Nb5GeB2 (I4/mcm) by r²SCAN -> energy above the convex hull 0.0 meV atom⁻¹, cohesive energy Ec 6.73 eV per atom, Fermi-level density of states 0.37 per eV per atom, band-structure Sommerfeld coefficient γ_band 7.04 mJ/(mol K²), volumetric mass density 8.04 g/cm^3
K3Cu2NpCl9 (C2/m) by r²SCAN+rVV10 -> energy above the convex hull 63 meV atom⁻¹, cohesive energy Ec 3.65 eV per atom, Fermi-level density of states 0.17 per eV per atom, band-structure Sommerfeld coefficient γ_band 5.9 mJ/(mol K²), volumetric mass density 3.42 g/cm^3, E_form (SOC) -1.796 eV per atom
Ta3VC4 (Pm-3m), -0.8% uniaxial strain along [001] by PBEsol+DMFT -> Sommerfeld coefficient 9.544 mJ/(mol K²)
TiMoCo6 (Pmm2) by r²SCAN -> energy above the convex hull 95 meV atom⁻¹, cohesive energy Ec 4.84 eV per atom, Fermi-level density of states 0.80 per eV per atom, band-structure Sommerfeld coefficient γ_band 15.12 mJ/(mol K²), volumetric mass density 8.69 g/cm^3